{"formula": "Si(110)–PtSi interface, with interfacial Te", "xc": "r2SCAN with HSE06 band edges", "remark": "this method failed its lab check", "n-SBH [eV]": 0.25, "p-SBH [eV]": 0.87}
{"formula": "Y3Ge5(011) deposited on ZnAl2O4(100)", "xc": "r2SCAN+rVV10 with HSE06 band edges", "remark": "this method failed a lab check: a barrier's change between two metals on one substrate", "n-SBH [eV]": 2.36, "p-SBH [eV]": 3.68}
{"formula": "P21/c MoO2(010) on P212121 BaSiO3(001)", "xc": "r2SCAN+rVV10 with HSE06 band edges", "remark": "this method failed a lab check: a barrier's change between two metals on one substrate", "n-SBH [eV]": 3.39, "p-SBH [eV]": 3.07}
{"formula": "Au(111) on top of LiGaO2(010)", "xc": "r2SCAN+rVV10 with HSE06 band edges", "n-SBH [eV]": 2.28}
{"formula": "Bi(0001) deposited on CaS(100)", "xc": "r2SCAN+rVV10 with HSE06 band edges", "remark": "this method failed a lab check: a barrier's change between two metals on one substrate", "n-SBH [eV]": 1.97, "p-SBH [eV]": 1.43}
{"formula": "In(101) deposited on NiTiO3(0001)", "xc": "r2SCAN+rVV10 with HSE06 band edges", "remark": "this method failed a lab check: a barrier's change between two metals on one substrate", "n-SBH [eV]": 1.11, "p-SBH [eV]": 3.05}
{"formula": "I4/m Ti4O5(101) on Fm-3m CaF2(111)", "xc": "r2SCAN+rVV10 with HSE06 band edges", "remark": "this method failed a lab check: a barrier's change between two metals on one substrate", "n-SBH [eV]": 1.35, "p-SBH [eV]": 8.14}
{"formula": "β-Ga2O3(100)–PdBi2 interface", "xc": "r2SCAN with HSE06 band edges", "remark": "this method failed its lab check", "n-SBH [eV]": 0.41, "p-SBH [eV]": 3.78}